First-principles data

compound  space group  case  method  remark  result  measured
TiTaRh2  P4/mmm  -  r2SCAN  -  energy above the convex hull 78 meV per atom; cohesive energy (E_coh) 6.49 eV/atom; D(EF) 0.81 per eV per atom; unenhanced Sommerfeld coefficient γ 7.64 mJ/(mol K²); calculated density 11.85 g cm⁻³; formation energy with SOC -0.610 eV/atom  -
PtLaCa2  Pnma  -  r2SCAN  -  energy above the convex hull 44 meV per atom; cohesive energy (E_coh) 4.08 eV/atom; D(EF) 0.89 per eV per atom; unenhanced Sommerfeld coefficient γ 8.36 mJ/(mol K²); calculated density 5.45 g cm⁻³; formation energy with SOC -0.613 eV/atom  -
Zr8Si  I4/mmm  -  r2SCAN  -  energy above the convex hull 140 meV per atom; cohesive energy (E_coh) 5.71 eV/atom; D(EF) 0.88 per eV per atom; unenhanced Sommerfeld coefficient γ 18.63 mJ/(mol K²); calculated density 6.43 g cm⁻³  -
CuPt9Co2  P4/mmm  -  r2SCAN  -  energy above the convex hull 1 meV per atom; cohesive energy (E_coh) 5.51 eV/atom; D(EF) 0.90 per eV per atom; unenhanced Sommerfeld coefficient γ 25.4 mJ/(mol K²); calculated density 18.53 g cm⁻³; formation energy with SOC -0.122 eV/atom  -
TiZrN2  P-6m2  -  PBEsol  -  lowest zone-centre optic mode frequency (negative when imaginary) 212.0 1/cm; isotropically averaged linear thermal expansion coefficient (TEC) at 300 K 6.231 ×10⁻⁶ K⁻¹; in-plane (⊥ c) coefficient of linear thermal expansion at 300 K 5.782 ×10⁻⁶ K⁻¹; CTE ∥ c at 300 K 7.128 ×10⁻⁶ K⁻¹; heat-capacity-weighted average of the mode Grüneisen parameters at 300 K 1.725; constant-pressure heat capacity at 300 K 75.60 J/(mol K)  -
NiSbO2  R-3m  -  r2SCAN+U  -  energy above the convex hull 285 meV per atom; D(EF) 0.20 per eV per atom; unenhanced Sommerfeld coefficient γ 1.88 mJ/(mol K²); calculated density 6.80 g cm⁻³; formation energy with SOC -0.976 eV/atom  -
Au2Ni  Cmmm  ordered variant in Amm2  PBEsol+DMFT  -  coefficient of the T-linear term in the electronic heat capacity 11.283 mJ/(mol K²)  -
V4SiSe4S4  F-43m  -  r2SCAN  -  S_vib at 50 K 25 J/(mol K); S_vib at 100 K 98 J/(mol K); S_vib at 200 K 243 J/(mol K); S_vib at 298 K 352 J/(mol K); S_vib at 600 K 566 J/(mol K); S_vib at 1000 K 728 J/(mol K)  -
LaPd4In2Ga  R-3m  -  r2SCAN  -  energy above the convex hull 83 meV per atom; cohesive energy (E_coh) 4.18 eV/atom; D(EF) 0.48 per eV per atom; unenhanced Sommerfeld coefficient γ 9.12 mJ/(mol K²); calculated density 9.21 g cm⁻³  -
ZrSrGeO5  C2/c  -  a learned potential, harmonic, on a structure that the potential relaxed and DFT didn't  -  upper edge divided by lower edge of the lowest-frequency gap in the phonon spectrum computed with a machine-learning force field (1 without a gap) 1.06; zero-point vibrational energy (ZPVE) from a machine-learning interatomic potential 67.7 meV per atom; S_vib (298 K, MLIP) 164.8 J/(mol K)  -
Zn29.3Ge10.9Ga3.5O56.3 glass  -  -  r2SCAN+rVV10  a learned potential made the glass  vibrational entropy at 300 K 2.65 k_B per atom; E_ZPE 65.4 meV per atom  -
InMnAu2  P2/m  -  r2SCAN  -  energy above the convex hull 73 meV per atom; cohesive energy (E_coh) 3.37 eV/atom; D(EF) 0.31 per eV per atom; unenhanced Sommerfeld coefficient γ 2.96 mJ/(mol K²); calculated density 12.81 g cm⁻³; formation energy with SOC -0.254 eV/atom  -
Ba3CaRhO6  R-3c  -  r2SCAN  -  isochoric heat capacity CV at T = 50 K 51 J/(mol K); isochoric heat capacity CV at T = 100 K 118 J/(mol K); isochoric heat capacity CV at T = 200 K 199 J/(mol K); isochoric heat capacity CV at T = 298 K 234 J/(mol K); isochoric heat capacity CV at T = 600 K 263 J/(mol K); isochoric heat capacity CV at T = 1000 K 271 J/(mol K)  -
Pb3Eu5  I4/mcm  -  r2SCAN  -  energy above the convex hull 0.0 meV per atom; cohesive energy (E_coh) 3.12 eV/atom; D(EF) 1.47 per eV per atom; unenhanced Sommerfeld coefficient γ 27.68 mJ/(mol K²); calculated density 8.51 g cm⁻³; formation energy with SOC -0.734 eV/atom  density = 8.35 g/cm³ (W5Si3 type)
Ga8InMg2  P4/mmm  -  r2SCAN  -  energy above the convex hull 92 meV per atom; cohesive energy (E_coh) 2.59 eV/atom; D(EF) 0.33 per eV per atom; unenhanced Sommerfeld coefficient γ 8.5 mJ/(mol K²); calculated density 5.67 g cm⁻³  -
In2ZnMg2  Amm2  -  r2SCAN  -  energy above the convex hull 69 meV per atom; cohesive energy (E_coh) 2.00 eV/atom; D(EF) 0.38 per eV per atom; unenhanced Sommerfeld coefficient γ 4.45 mJ/(mol K²); calculated density 5.34 g cm⁻³  -